Computed values

With r2SCAN meta-GGA, we obtain for BaCu2Zn (space group R3m, rhombohedral) an ε″ (interband, 0.5 eV) of 44, an ε″ (interband, 0.75 eV) of 47, an ε″ (interband, 1 eV) of 25, an ε″ (interband, 1.25 eV) of 20, an ε″ (interband, 1.5 eV) of 13 and an ε″ (interband, 2 eV) of 11.
Calculations on MnAu (space group P4/mmm, tetragonal) with r2SCAN meta-GGA yield an ε″ (interband, 0.5 eV) of 39, an ε″ (interband, 0.75 eV) of 46, an ε″ (interband, 1 eV) of 33, an ε″ (interband, 1.25 eV) of 17, an ε″ (interband, 1.5 eV) of 12 and an ε″ (interband, 2 eV) of 12.
With r²SCAN+rVV10, we obtain for Sr3AuN (space group Pm-3m, cubic) an ε″ (interband, 0.5 eV) of 66, an ε″ (interband, 0.75 eV) of 19, an ε″ (interband, 1 eV) of 8.3, an ε″ (interband, 1.25 eV) of 5.6, an ε″ (interband, 1.5 eV) of 3.3 and an ε″ (interband, 2 eV) of 3.6.
With r2SCAN meta-GGA, we obtain for Li2Mg8Ni (space group C2/m, monoclinic) an ε″ (interband, 3 eV) of 6.2 and an ε″ (interband, 5 eV) of 1.2.
Calculations on BaNi2Si2 (space group P4/nmm) with r2SCAN meta-GGA yield an ε″ (interband, 0.5 eV) of 26, an ε″ (interband, 0.75 eV) of 16, an ε″ (interband, 1 eV) of 23, an ε″ (interband, 1.25 eV) of 16, an ε″ (interband, 1.5 eV) of 15 and an ε″ (interband, 2 eV) of 14.
Calculations on TiS (space group P-6m2, hexagonal) with r2SCAN meta-GGA yield an ε″ (interband, 3 eV) of 10 and an ε″ (interband, 5 eV) of 8.5.
With r2SCAN meta-GGA, we obtain for BaRh5P3 (space group Cmcm, orthorhombic) an ε″ (interband, 3 eV) of 14 and an ε″ (interband, 5 eV) of 5.9.
With r2SCAN meta-GGA, we obtain for Ba2Ni2Ga (space group C2/c) an ε″ (interband, 0.5 eV) of 72, an ε″ (interband, 0.75 eV) of 41, an ε″ (interband, 1 eV) of 23, an ε″ (interband, 1.25 eV) of 21, an ε″ (interband, 1.5 eV) of 20 and an ε″ (interband, 2 eV) of 15.
Calculations on LaHfPd2 (space group P4/mmm, tetragonal) with r2SCAN meta-GGA yield an ε″ (interband, 0.5 eV) of 49, an ε″ (interband, 0.75 eV) of 35, an ε″ (interband, 1 eV) of 27, an ε″ (interband, 1.25 eV) of 21, an ε″ (interband, 1.5 eV) of 15 and an ε″ (interband, 2 eV) of 12.
Calculations on ScMg2Ag2 (space group Cmmm, orthorhombic) with r2SCAN meta-GGA yield an ε″ (interband, 3 eV) of 11 and an ε″ (interband, 5 eV) of 2.4.
Calculations on Nb2Co3Ni3 (space group Pmmm, orthorhombic) with r2SCAN meta-GGA yield an ε″ (interband, 3 eV) of 30 and an ε″ (interband, 5 eV) of 7.8.
Calculations on Mg2Hf3Ag2 (space group Cmmm, orthorhombic) with r2SCAN meta-GGA yield an ε″ (interband, 0.5 eV) of 80, an ε″ (interband, 0.75 eV) of 42, an ε″ (interband, 1 eV) of 38, an ε″ (interband, 1.25 eV) of 35, an ε″ (interband, 1.5 eV) of 34 and an ε″ (interband, 2 eV) of 29.
Calculations on Ti4NbPt5 (space group P4/mmm, tetragonal) with r2SCAN meta-GGA yield an ε″ (interband, 3 eV) of 16 and an ε″ (interband, 5 eV) of 12.
Calculations on CaRh4In3 (space group P4/mmm, tetragonal) with r2SCAN meta-GGA yield an ε″ (interband, 0.5 eV) of 31, an ε″ (interband, 0.75 eV) of 25, an ε″ (interband, 1 eV) of 29, an ε″ (interband, 1.25 eV) of 26, an ε″ (interband, 1.5 eV) of 26 and an ε″ (interband, 2 eV) of 19.
Calculations on Y3Zn (space group Immm, orthorhombic) with r2SCAN meta-GGA yield an ε″ (interband, 0.5 eV) of 59, an ε″ (interband, 0.75 eV) of 47, an ε″ (interband, 1 eV) of 32, an ε″ (interband, 1.25 eV) of 19, an ε″ (interband, 1.5 eV) of 16 and an ε″ (interband, 2 eV) of 16.
With r2SCAN meta-GGA, we obtain for ScMgIr2 (space group P4/mmm) an ε″ (interband, 3 eV) of 9.8 and an ε″ (interband, 5 eV) of 12.
With r2SCAN meta-GGA, we obtain for Mn6NiGaN2 (space group Fm-3m, cubic) an ε″ (interband, 0.5 eV) of 31, an ε″ (interband, 0.75 eV) of 29, an ε″ (interband, 1 eV) of 21, an ε″ (interband, 1.25 eV) of 17, an ε″ (interband, 1.5 eV) of 17 and an ε″ (interband, 2 eV) of 17.
With r2SCAN meta-GGA, we obtain for La3Rh2Cu2Ge4 (space group Immm) an ε″ (interband, 3 eV) of 11 and an ε″ (interband, 5 eV) of 8.3.
Calculations on Y4Bi3Te (space group I4/mmm, tetragonal) with r²SCAN+rVV10 yield an ε″ (interband, 0.5 eV) of 3.7, an ε″ (interband, 0.75 eV) of 1.1, an ε″ (interband, 1 eV) of 2.8, an ε″ (interband, 1.25 eV) of 5.8, an ε″ (interband, 1.5 eV) of 7.0 and an ε″ (interband, 2 eV) of 9.7.
Calculations on Mg6Ag5Ge (space group P2/m) with r2SCAN meta-GGA yield an ε″ (interband, 0.5 eV) of 127, an ε″ (interband, 0.75 eV) of 67, an ε″ (interband, 1 eV) of 45, an ε″ (interband, 1.25 eV) of 35, an ε″ (interband, 1.5 eV) of 26 and an ε″ (interband, 2 eV) of 20.
With r2SCAN meta-GGA, we obtain for Y4AuS2 (space group Cmcm, orthorhombic) an ε″ (interband, 3 eV) of 6.7 and an ε″ (interband, 5 eV) of 6.3.
With r2SCAN meta-GGA, we obtain for LaPt5Si2 (space group Immm, orthorhombic) an ε″ (interband, 3 eV) of 12 and an ε″ (interband, 5 eV) of 7.6.
With r2SCAN meta-GGA, we obtain for Ti4Pd4Au (space group I4/mmm, tetragonal) an ε″ (interband, 0.5 eV) of 68, an ε″ (interband, 0.75 eV) of 44, an ε″ (interband, 1 eV) of 38, an ε″ (interband, 1.25 eV) of 31, an ε″ (interband, 1.5 eV) of 28 and an ε″ (interband, 2 eV) of 25.
Calculations on La2CoAu (space group Amm2, orthorhombic) with r2SCAN meta-GGA yield an ε″ (interband, 3 eV) of 10 and an ε″ (interband, 5 eV) of 6.1.
With r2SCAN meta-GGA, we obtain for SrAuIn (space group P-62m) an ε″ (interband, 3 eV) of 6.8 and an ε″ (interband, 5 eV) of 5.2.
With r2SCAN meta-GGA, we obtain for Ti2PdIn (space group P4/mmm, tetragonal) an ε″ (interband, 3 eV) of 11 and an ε″ (interband, 5 eV) of 9.8.
Calculations on Pd2BiSb (space group Pbcm, orthorhombic) with r2SCAN meta-GGA yield an ε″ (interband, 3 eV) of 8.8 and an ε″ (interband, 5 eV) of 5.7.
Calculations on V2CrNi (space group P4/mmm, tetragonal) with r2SCAN meta-GGA yield an ε″ (interband, 3 eV) of 28 and an ε″ (interband, 5 eV) of 9.5.
With r2SCAN meta-GGA, we obtain for Ta6MoPd (space group I4/mmm, tetragonal) an ε″ (interband, 0.5 eV) of 99, an ε″ (interband, 0.75 eV) of 67, an ε″ (interband, 1 eV) of 56, an ε″ (interband, 1.25 eV) of 46, an ε″ (interband, 1.5 eV) of 36 and an ε″ (interband, 2 eV) of 26.
Calculations on Ca2LaScS4 (space group P2/m, monoclinic) with r2SCAN meta-GGA yield an ε″ (interband, 0.5 eV) of 3.0, an ε″ (interband, 0.75 eV) of 2.3, an ε″ (interband, 1 eV) of 6.1, an ε″ (interband, 1.25 eV) of 3.9, an ε″ (interband, 1.5 eV) of 2.3 and an ε″ (interband, 2 eV) of 1.5.
Calculations on HfNb2C3 (space group P-3m1, trigonal) with r2SCAN meta-GGA yield an ε″ (interband, 3 eV) of 9.0 and an ε″ (interband, 5 eV) of 12.
Calculations on Y2Zn12Ga5 (space group R-3m, rhombohedral) with r2SCAN meta-GGA yield an ε″ (interband, 3 eV) of 20 and an ε″ (interband, 5 eV) of 4.6.